DFT results

Crystal & Space group & Theory & Shear modulus [GPa] & Young's modulus [GPa] & Poisson ratio & Density [g/cm³] & Hydrostatic bulk modulus [GPa] & Universal anisotropy index \\
\hline
SmCoGe & Pnma & r²SCAN & 50.7 & 122 & 0.20 & 8.42 & 61.7 & 1.5 \\